Calculated properties

We ran HISS on Ru6GaGe in P-6m2, No. 187 and found that its unit cell volume (8 atoms) is 106.5 Å³.